DFT results

| formula | symmetry | functional | result |
|---|---|---|---|
| monoclinic BeCu2GeTe2Se2 | C2, no. 5 | DFT-PBEsol | cell volume (Z = 2) 358.1 Å³ |
| monoclinic KCr2F6 | P21/c, no. 14 | r2SCAN+U | cell volume (36 atoms) 505.1 Å³ |
| tetragonal SrLa4Te5 | I4/mmm, no. 139 | DFT-PBEsol | cell volume (Z = 2) 661.6 Å³ |
| ω-Nb | - | DFT-PBE | cell volume (3 atoms) 55.45 Å³ |
| Fr2CuAgTiS4 | C222 | DFT-r2SCAN | cell volume 494.9 Å³; number of formula units Z 2 |
| Ba2InNbO6 | Fm-3m | DFT-r2SCAN | cell volume (Z = 4) 573.2 Å³ |
| rhombohedral MgZn2WO6 | R3, no. 146 | DFT-HSE06 | cell volume (hexagonal axes, 30 atoms) 320.5 Å³; volume per atom 10.68 Å³ |
| tetragonal MnCo2Ga3 | P4/mmm, no. 123 | DFT-r2SCAN | cell volume 74.52 Å³; number of formula units Z 1; volume per atom 12.42 Å³ |
| In3GaSbP3 | R3m | PET-OMat-S (machine-learned potential) | cell volume (hexagonal axes) 654.8 Å³; number of formula units Z 3 |
| MgSnN2 | Pmc21 | DFT-r2SCAN | cell volume 111.0 Å³; number of atoms in the cell 8 |
| monoclinic Sr2CaTaO6 | C2/m, no. 12 | DFT-PBEsol | cell volume (20 atoms) 284.8 Å³; volume per atom 14.24 Å³ |
| hexagonal PbNi6Mn2Te3O18 | P63/m, no. 176 | r2SCAN+U | cell volume (60 atoms) 662.4 Å³ |
| hexagonal La2Ru6Si3Ge | P-6m2, no. 187 | DFT-PBEsol | cell volume 198.9 Å³; number of atoms in the cell 12 |
| cubic KSrP | F-43m, no. 216 | SevenNet-l3i5 (machine-learned potential) | cell volume 414.9 Å³; number of atoms in the cell 12 |
| rhombohedral CdZnS2 | R3m, no. 160 | DFT-PBEsol | cell volume (hexagonal axes) 263.1 Å³; number of atoms in the cell 12; volume per atom 21.92 Å³ |
| monoclinic Ca6SeTeS4 | C2, no. 5 | DFT-HSE06 | cell volume 605.2 Å³; number of formula units Z 2 |
| tetragonal In2PAs | P-4m2, no. 115 | DFT-PBE | cell volume 112.1 Å³; number of atoms in the cell 4; volume per atom 28.02 Å³ |
| monoclinic RuRhCrFeP4 | Pm, no. 6 | DFT-PBEsol | cell volume 98.44 Å³; number of formula units Z 1 |
| tetragonal Cu2MnSiSe4 | I-42m, no. 121 | LC-ωPBE | cell volume (16 atoms) 340.7 Å³ |
| orthorhombic YNiH3 | Cmcm, no. 63 | DFT-r2SCAN | cell volume 186.0 Å³; number of formula units Z 4 |
| CaIrO3 | Cmcm | MS2 | cell volume 225.6 Å³; number of formula units Z 4 |
| monoclinic PtPd3P | C2/m, no. 12 | DFT-PBEsol | cell volume 295.7 Å³; number of atoms in the cell 20; volume per atom 14.79 Å³ |
| orthorhombic Na2CeSe3 | Cmmm, no. 65 | r2SCAN+rVV10 | cell volume (Z = 2) 338.2 Å³ |
| orthorhombic InGaAlP3 | Imm2, no. 44 | SCAN | cell volume (12 atoms) 263.4 Å³ |
| orthorhombic Ca2Al2O5 | Ima2, no. 46 | DFT-r2SCAN | cell volume (Z = 4) 407.5 Å³ |
| InAl2NP2 | Imm2 | PET-OMat-S (machine-learned potential) | cell volume (Z = 2) 224.1 Å³ |
| cubic TaCoSi | F-43m, no. 216 | DFT (LDA) | cell volume 170.4 Å³; number of formula units Z 4; volume per atom 14.20 Å³ |
| fluorite-type BaBr2 | Fm-3m | DFT (LDA) | cell volume (Z = 4) 423.9 Å³ |
| tetragonal Fe6GaAl | P4/mmm, no. 123 | DFT-r2SCAN | cell volume (8 atoms) 96.56 Å³ |
| tetragonal NiRh3As2 | P-4m2, no. 115 | DFT-PBE | cell volume 85.32 Å³; number of formula units Z 1 |
| rhombohedral Hg4Zn3Se2Te5 | R3m, no. 160 | Stillinger-Weber (force field) | cell volume (hexagonal axes) 1243 Å³; number of formula units Z 3 |
| monoclinic Bi4Se3SI4 | Pm, no. 6 | DFT-PBEsol | cell volume 377.4 Å³; number of atoms in the cell 12 |